DFT results

Task: estimate the HSE06 result for MoTa2SnSe3S3 (No. 173).
Answer: calculated direct band gap 1.22 eV

Q: What does r2SCAN give for Hf3N2 (No. 167)?
A: The ħω_p (intraband, unscreened) is 3.07 eV, the smallest principal Drude plasma energy ħω_p is 2.73 eV, the energy of the lowest plasmon mode is 14.77 eV, the solar absorptance of an opaque sample is 50 %, the daylight transmittance of a 10 nm film is 38 % and the width of the photon-energy range with hyperbolic dispersion is 0.00 eV.

Q: What does PET-OMat-S (machine-learned potential) give for ZnAgHfMg (No. 216)?
A: The volume per atom is 18.3 Å³ per atom.

Q: What does HSE03+SOC give for Sn2NbTe6 (C2/m)?
A: The average DOS within approximately ±0.2 eV of the Fermi level is 0.465 states/eV per atom.

Q: What does HSE06 give for PbSn2Ca3Se6 (No. 12)?
A: The calculated Eg (direct) is 0.279 eV.

Q: What does LDA give for InRu4Nb3 (No. 166) (+1.5% (0001) biaxial strain)?
A: The calculated Eg is 0.00 eV.

Task: estimate the PBEsol result for B2 AlPd (No. 221).
Answer: calculated Eg 0.00 eV

Q: What does r2SCAN give for Au2Nb2Ta3 (No. 2)?
A: The electric field gradient (EFG) Vzz at niobium nuclei is 2.90 ×10²¹ V/m², the electric field gradient asymmetry η at the niobium nucleus is 0.79, the size of the Nb NMR quadrupolar coupling CQ is 22.4 MHz and the highest Nb NQR frequency is 3.55 MHz.

Q: What does r2SCAN give for Sn2Ta3Ti3 (No. 155)?
A: The worst-axis resistivity scaling figure of merit ρ0 × λ is 12.8 ×10⁻¹⁶ Ω m² and the degree of spin polarization of the current is 18 %.

Q: What does PBEsol give for Ge6Si3C (No. 8) (remark: doubtful: it relaxed to a cell whose proportions differ from the given one's by over 8%)?
A: The average DOS within approximately ±0.4 eV of the Fermi level is 0.075 states/eV per atom.

Task: estimate the AM05 result for NiScAs (No. 216) (-1.5% (001) biaxial strain).
Answer: volume per atom 15.7 Å³ per atom

Q: What does r²SCAN+rVV10 with HSE06 band edges give for a film of tetragonal CdGeAs2(100) on orthorhombic InGaN2(100) [wurtzite (11-20)]?
A: The valence band offset of CdGeAs2 with respect to InGaN2 is 0.78 eV and the conduction band offset of CdGeAs2 with respect to InGaN2 is -0.36 eV.